Simulation summary

Cl$_6$KMgSb (P312, #149) by ωB97X → unit cell volume (9 atoms) 263.8 Å³, volume per atom 29.31 Å³
KAgF$_4$ (potassium tetrafluoroargentate(III)) (I4/mcm, #140) by DFT-r2SCAN → unit cell volume (24 atoms) 394.6 Å³
Li$_4$Mn$_3$O$_{16}$Ti$_5$ (Cm, #8) by PBE+U → cell volume (Z = 2) 600.3 Å³, volume per atom 10.72 Å³
Co$_2$B (dicobalt boride) (Fddd, #70) by DFT-PBEsol → cell volume 402.7 Å³, number of formula units Z 16
Cl$_2$O$_3$Si$_2$ (I2$_1$3, #199) by DFT-r2SCAN → unit-cell volume (Z = 4) 623.6 Å³
Bi$_4$GeSTe$_6$ (P-3m1, #164) by rVV10 → cell volume V 400.4 Å³, number of formula units Z 1
S$_2$SeSr$_6$Te$_3$ (C2, #5) by DFT-r2SCAN → unit cell volume (Z = 2) 795.4 Å³
Sc$_2$SiO$_5$ (scandium oxyorthosilicate) (Cmc2$_1$, #36) by MACE-MPA-0 (machine-learned potential) → cell volume (32 atoms) 379.2 Å³
CNbRuZr (P-6m2, #187) by DFT-r2SCAN → conventional cell volume (8 atoms) 116.9 Å³, volume per atom 14.61 Å³
Ga$_2$MnZr (P4/mmm, #123) by DFT-r2SCAN → unit cell volume 67.48 Å³, number of atoms in the cell 4
As$_3$Cd$_4$Cs$_2$K$_2$P (Cm, #8) by r2SCAN+D3(BJ)-ATM → volume of the conventional unit cell 749.4 Å³, number of formula units Z 2
NbIr (P4/mmm) by DFT-r2SCAN → volume of the conventional unit cell (Z = 1) 31.70 Å³